Calculated properties

1. CsCl-type ZrRu, (001)-plane biaxial strain: -1.5%: WC lowest Γ-point phonon frequency excluding acoustic modes (imaginary reported as negative) 197.9 cm-1
2. TiVCN in P3m1: DFT (PBEsol) lowest Γ-point phonon frequency excluding acoustic modes (imaginary reported as negative) 259.3 cm-1, phonon resistivity ρph perpendicular to c at T = 300 K 33.68 micro-ohm cm, phonon-induced electrical resistivity in the c direction at 300 K 16.68 micro-ohm cm, dimensionless electron–phonon coupling λel-ph 0.299, electron mean free path at 300 K 8.375 nm
3. Mg3STe2 in I-4m2: PET-MAD-S 1.6+D3(BJ) (machine-learned potential) lowest Γ-point phonon frequency excluding acoustic modes (imaginary reported as negative) 53.18 cm-1, mean phonon thermal conductivity κph at a temperature of 300 K 10.74 W/(m K), κL (⊥ c, 300 K) 12.24 W/(m K), average lattice thermal conductivity of the isotopically pure crystal at 300 K 11.31 W/(m K)
4. Sn3Se2Te in P-3m1: PET-OMat-S (machine-learned potential) lowest Γ-point phonon frequency excluding acoustic modes (imaginary reported as negative) -35.28 cm-1